* Ba5As2OS (Cmc21): r²SCAN r²SCAN energy gap without spin-orbit interaction 0.83 eV
* SrCu₂Se₂ (No. 164): r²SCAN r²SCAN energy gap without spin-orbit interaction 0.95 eV
* Ti₂Pt₂SnGe (No. 6): r²SCAN r²SCAN energy gap without spin-orbit interaction 1.00 eV
* Fr₂TeBr₄Cl₂ (No. 139): r²SCAN r²SCAN energy gap without spin-orbit interaction 2.25 eV
* Ba3Sc2H2O5 (I4/mmm): r²SCAN r²SCAN energy gap without spin-orbit interaction 4.15 eV
* C₇H₅F₂NO (No. 4): r²SCAN r²SCAN energy gap without spin-orbit interaction 3.99 eV
* AgCuAl₂Se₄ (No. 121): r²SCAN r²SCAN energy gap without spin-orbit interaction 1.10 eV
* gallium vanadate (No. 12): r²SCAN r²SCAN energy gap without spin-orbit interaction 2.57 eV